Computed values

CsK2Hg2Br7 (I4/mmm, no. 139) / r2SCAN+rVV10 / energy above hull 43 meV/atom / cohesive energy 2.46 eV/atom / density 4.67 g/cm³ / formation energy with spin-orbit coupling -1.252 eV/atom
BeCdHg2Te4 (I-4, no. 82) / DFT-r2SCAN / mean electron mass 0.07 electron masses